DFT results

r2SCAN predicts that a neutral Ni vacancy in Pd9Ni3Ti4 [#187] has a change in net spin moment caused by a single vacancy of 0.00 μ_B. r2SCAN predicts that a neutral N vacancy in Zr5Hf3N8 [#166] has a change in net spin moment caused by a single vacancy of 0.00 μ_B. r2SCAN gives a neutral Sn vacancy in Sn3RhCa3 [#12] a change in net spin moment caused by a single vacancy of 0.00 μ_B. r2SCAN predicts that a neutral S vacancy in NiSr2K2As2S2 [#63] has a change in net spin moment caused by a single vacancy of 0.00 μ_B. r2SCAN+rVV10 gives a neutral In vacancy in In4Se3S2 [C2/m] a change in net spin moment caused by a single vacancy of 0.00 μ_B. HSE06 gives a neutral O vacancy in indium pyrosilicate [#12] a change in net spin moment caused by a single vacancy of 0.00 μ_B. r2SCAN gives a neutral Zn vacancy in ZnMg2S3 [#9] a change in net spin moment caused by a single vacancy of 0.00 μ_B. r2SCAN+U gives a neutral Ni vacancy in NiMg3O4 [#166] a change in net spin moment caused by a single vacancy of -4 μ_B. r2SCAN gives a neutral Ge vacancy in In2ZnGeN4 [#121] a change in net spin moment caused by a single vacancy of 0.00 μ_B. r2SCAN gives a neutral C vacancy in TaHf3C4 [#166] a change in net spin moment caused by a single vacancy of 0.00 μ_B. r2SCAN predicts that a neutral Zn vacancy in Zn3AuPa2 [#69] has a change in net spin moment caused by a single vacancy of 1.44 μ_B. HSE06 gives a neutral O vacancy in tetragonal LaVO4 [I41/amd] a change in net spin moment caused by a single vacancy of 0.00 μ_B.